| formula | symmetry | method | ideal PCE at 0.5 μm absorber thickness (direct transitions only) [%] |
|---|---|---|---|
| NaEuFeH<sub>6</sub> | #216 | r²SCAN shifted to the HSE06 gap | 23.3 |